{"formula": "HgGa2S4", "sg": "Fmm2", "xc": "r2SCAN", "unit cell volume (Z = 4) [Å³]": 634.2}
{"formula": "Pb15RhS32", "sg": "P1", "xc": "HSE06", "cell volume [Å³]": 1148, "number of atoms in the cell": 48}
{"formula": "Ge3Si", "sg": "P-4m2", "xc": "MACE-MPA-0 (machine-learned potential)", "conventional cell volume [Å³]": 89.76, "number of formula units Z": 1}
{"formula": "MoSi7Se8S7F", "sg": "P1", "xc": "r2SCAN+rVV10", "unit cell volume [Å³]": 586.8, "number of atoms in the cell": 24}
{"formula": "Cu2Bi2ZrO4SeS", "sg": "Cmcm", "xc": "MACE-MPA-0 (machine-learned potential)", "cell volume V [Å³]": 665.7, "number of atoms in the cell": 44}
{"formula": "Co2Sb2Se5", "sg": "P2/m", "xc": "r2SCAN+rVV10", "unit cell volume (72 atoms) [Å³]": 1547}
{"formula": "BiSe2", "sg": "C2/m", "xc": "rev-vdW-DF2", "unit cell volume [Å³]": 665.6, "number of atoms in the cell": 24, "volume per atom [Å³]": 27.73}
{"formula": "CdMnSeTe", "sg": "Cm", "xc": "PBEsol", "unit cell volume [Å³]": 228.8, "number of formula units Z": 2}
{"formula": "Ru2As3P", "sg": "Pm", "xc": "r2SCAN", "unit cell volume [Å³]": 97.68, "number of formula units Z": 1, "volume per atom [Å³]": 16.28}
{"formula": "rock-salt AlAs", "xc": "PBE", "cell volume V (Z = 4) [Å³]": 149.2}
{"formula": "Co3NiGeSi3", "sg": "R3", "xc": "PBEsol", "unit-cell volume (hexagonal axes, Z = 3) [Å³]": 264.4}
{"formula": "Sr3CuO2(O2)2", "sg": "P2_1/c", "xc": "r2SCAN+U+rVV10", "unit-cell volume [Å³]": 1151, "number of atoms in the cell": 80, "volume per atom [Å³]": 14.39}
{"formula": "Fr2CeI4Br2", "sg": "Imm2", "xc": "r2SCAN+rVV10", "conventional cell volume [Å³]": 790.0, "number of formula units Z": 2}
{"formula": "BaBiCuSe3", "sg": "Cmcm", "xc": "MACE-MPA-0 (machine-learned potential)", "cell volume V (24 atoms) [Å³]": 662.2}
{"formula": "La4O", "sg": "Pm-3m", "xc": "r2SCAN", "volume of the unit cell (5 atoms) [Å³]": 140.8}
{"formula": "Pt2GeSn", "sg": "Fdd2", "xc": "PBEsol", "volume of the conventional unit cell (64 atoms) [Å³]": 1175}
{"formula": "AcTe", "sg": "Fm-3m", "xc": "r2SCAN+rVV10", "volume of the unit cell (Z = 4) [Å³]": 296.7}
{"formula": "Hg2TeO5", "sg": "Pna2_1", "xc": "r2SCAN", "unit cell volume (32 atoms) [Å³]": 436.2}
{"formula": "CdMg3S4", "sg": "Pmm2", "xc": "MACE-MPA-0 (machine-learned potential)", "cell volume [Å³]": 191.4, "number of atoms in the cell": 8}
{"formula": "Mg6Au5Sn", "sg": "Immm", "xc": "r2SCAN", "volume of the unit cell (24 atoms) [Å³]": 439.4}
{"formula": "TiIr2Be2", "sg": "I4/mmm", "xc": "r2SCAN", "cell volume [Å³]": 123.8, "number of atoms in the cell": 10, "volume per atom [Å³]": 12.38}
{"formula": "Ruddlesden-Popper Sr2TiO4", "xc": "PET-OMAD-S (machine-learned potential)", "cell volume (14 atoms) [Å³]": 187.1, "volume per atom [Å³]": 13.37}
{"formula": "ZnInAlS4", "sg": "I-4", "xc": "rev-vdW-DF2", "unit-cell volume (Z = 2) [Å³]": 314.3}
{"formula": "SnGe3", "sg": "P-4m2", "xc": "GFN1-xTB (tight binding)", "unit cell volume [Å³]": 104.3, "number of formula units Z": 1, "volume per atom [Å³]": 26.07}